When CsGa2PaBr8 (P-1) is calculated with r2SCAN+rVV10, the magnitude of the Ga quadrupole coupling constant is 34.8 MHz, the position of the highest-frequency peak in the gallium NQR spectrum is 18.8 MHz, the EFG tensor eigenvalue Vzz for Pa is -12.4 ×10²¹ V/m² and the ηQ(Pa) is 0.51. We ran r2SCAN meta-GGA on Y3Pd3Al (Cmcm, orthorhombic) (remark: metallic, and in good metals electrons carry most of the heat) and found that its B/G ratio is 3.62, its longitudinal sound velocity is 4.34 km/s, its shear sound velocity is 1.95 km/s, its mean sound velocity vm is 2.20 km/s, its θ_Debye is 235 K and its minimum lattice thermal conductivity κ_min is 0.59 W m-1 K-1. When PtInTe (Pbca, orthorhombic) is calculated with r2SCAN+rVV10, the calculated bandgap energy is 0.00 eV. When a-Al0.5Dy0.5O1.29N0.14 deposited on GaN is calculated with r2SCAN meta-GGA (remark: a learned potential made the glass), the insulator density is 5.98 g cm⁻³ and the optical permittivity of the dielectric is 3.46. When ordered Ta1.5Nb1.5Rh (Pmm2, orthorhombic) is calculated with r2SCAN meta-GGA, the ε″ (interband, 3 eV) is 19 and the ε″ (interband, 5 eV) is 12. We ran r2SCAN meta-GGA on Dy2Pd2Ga (Immm, orthorhombic) and found that its E_form is -0.93 eV atom⁻¹. When HgBi2 (I4/mmm) is calculated with r2SCAN+rVV10, the mean Bader basin volume V_Bader of Hg is 30.2 Å3 and the mean Bader basin volume V_Bader of Bi is 31.5 Å3. We ran r2SCAN+U on NiCrO4 (Cmcm, orthorhombic) and found that its elastic modulus c44 is 56.6 GPa, its elastic modulus c55 is 60.3 GPa and its elastic modulus c66 is 50.7 GPa. When Y2Ir2Cu (Immm) is calculated with r2SCAN meta-GGA, the ρ (I ∥ a) at 300 K is 35 μΩ cm, the resistivity ρb at T = 300 K is 33 μΩ cm and the resistivity ρc at T = 300 K is 34 μΩ cm. When Ba5P2O2 (Ima2, orthorhombic) is calculated with r2SCAN+rVV10, the vibrational contribution to the free energy at 50 K is 26 meV/atom, the vibrational contribution to the free energy at 100 K is 19 meV/atom, the vibrational contribution to the free energy at 200 K is -6 meV/atom, the vibrational contribution to the free energy at 298 K is -43 meV/atom, the vibrational contribution to the free energy at 600 K is -199 meV/atom and the vibrational contribution to the free energy at 1000 K is -464 meV/atom. When ZnHfN2 (Pm) is calculated with r2SCAN meta-GGA, the E_form is -1.13 eV atom⁻¹. When SrGaS3 (C2, monoclinic) is calculated with r2SCAN meta-GGA, the E_form is -1.41 eV atom⁻¹. We ran r2SCAN meta-GGA on Sc4Pd3Ag (P4/mmm, tetragonal) and found that its ρλ along the worst axis is 8.99 ×10⁻¹⁶ Ω m². When CsSi(P2O7)F (P21) (at 600 K) is calculated with r2SCAN meta-GGA, the 100 × F_cubic/F_harmonic at classical thermal displacements is 18, the four-phonon share of heat-carrying phonon scattering in per cent is 23 and the wave-like tunneling share of κL in percent is 40. We ran r2SCAN+rVV10 on IrAsO4 (P2_1/c, monoclinic) and found that its mean atomic volume is 9.9 Å³ per atom. When La on Ba's site in BaPd(SO4)2 (C2/m) is calculated with HSE06 hybrid DFT, the ε(+/0) − Ev is 1.99 eV and the Ec − ε(+/0) is 1.33 eV.